{"formula": "NdCoAl4", "sg": "Pmma", "xc": "r²SCAN", "conventional cell volume (12 atoms) [Å³]": 210.2}